Calculated properties

formula & space group & theory & remark & result \\
\hline
amorphous Ta74La19Si7 oxide & - & r²SCAN+rVV10 & a learned potential made the glass & density d 7.26 g/cc \\
Y4N3 & R-3m, rhombohedral & optB86b-vdW & - & ρ_calc 5.52 g/cc; ΔE vs. competing phases 5 meV/atom; DOS(E_F) 0.21 per eV per atom \\
Hf3(BO3)4 & I-43d, cubic & DFT-r2SCAN & - & ρ_calc 5.85 g/cc; ΔE vs. competing phases 221 meV/atom; cohesion energy 7.04 eV atom⁻¹ \\
LiCu12Al16 & I-43m, cubic & DFT-PBEsol & - & ρ_calc 5.04 g/cc; ΔE vs. competing phases 80 meV/atom; DOS(E_F) 0.30 per eV per atom \\